DFT results

crystal, symmetry, method, result
MnNa2Ge2Se6, I4/mcm, BLYP, volume of the conventional unit cell (44 atoms) 1335 Å³
CuAg3Cl4, R-3m, GFN1-xTB (tight binding), volume of the unit cell (hexagonal axes) 484.8 Å³; number of formula units Z 3
Bi4HgZnRb4Cs4, C2/m, r2SCAN, unit-cell volume 1520 Å³; number of formula units Z 2
InAu2Al2P5, C2221, r2SCAN, volume of the conventional unit cell 865.2 Å³; number of formula units Z 4
ScLaSi, P4/nmm, PBE, volume of the conventional unit cell (Z = 2) 152.2 Å³; volume per atom 25.36 Å³
LiUAsN, P4/nmm, r2SCAN, unit cell volume 129.1 Å³; number of atoms in the cell 8; volume per atom 16.14 Å³
Y2OTe2, P-6m2, r2SCAN, cell volume V 139.0 Å³; number of formula units Z 1
Mo4W4Ta, I4/mmm, PET-OMat-S (machine-learned potential), unit cell volume (Z = 2) 291.4 Å³
PtSnSe4, P2/m, rev-vdW-DF2, conventional cell volume (6 atoms) 143.7 Å³; volume per atom 23.95 Å³
BAl4PSb4, R3m, r2SCAN+SOC, "conventional cell volume (hexagonal axes, 30 atoms) 760.1 Å³"
GaAu6Mg2, P4_2/mnm, r2SCAN, unit cell volume 307.6 Å³; number of atoms in the cell 18
Zr2Sc2OSe6, P-1, r2SCAN+rVV10, cell volume V 520.5 Å³; number of formula units Z 2
PbCdPtPd, Cmcm, r2SCAN, unit cell volume (Z = 4) 306.7 Å³
Ga3AlO6, R3, GFN1-xTB (tight binding), unit cell volume (hexagonal axes) 309.9 Å³; number of formula units Z 3; volume per atom 10.33 Å³
YKTe2, R-3m, r2SCAN+rVV10, "unit cell volume (hexagonal axes, Z = 3) 420.5 Å³; volume per atom 35.04 Å³"
Co6Mn2As2P, Pmmn, PBE, unit cell volume 263.6 Å³; number of atoms in the cell 22
V2IBr5, P1, r2SCAN+U+rVV10, unit cell volume 238.4 Å³; number of formula units Z 1; volume per atom 29.80 Å³
SrHOBr, P3m1, r2SCAN, cell volume V 77.96 Å³; number of atoms in the cell 4
Ge2SbSe2, R3m, HSE06+D3, "unit-cell volume (hexagonal axes, 30 atoms) 743.1 Å³"
CsRbTe2O2F10, P1, r2SCAN, unit cell volume 278.7 Å³; number of atoms in the cell 16
Pt2BaAs, I-42d, BEEF-vdW, cell volume 461.5 Å³; number of formula units Z 4; volume per atom 28.84 Å³
Ag3Na3As2, R-3m, r2SCAN, "volume of the conventional unit cell (hexagonal axes, Z = 3) 555.2 Å³"
NaW2O9As, P2_12_12_1, r2SCAN, cell volume 709.3 Å³; number of formula units Z 4; volume per atom 13.64 Å³
MnNb2Ta2, I4/mmm, PBEsol, unit-cell volume 160.4 Å³; number of atoms in the cell 10; volume per atom 16.04 Å³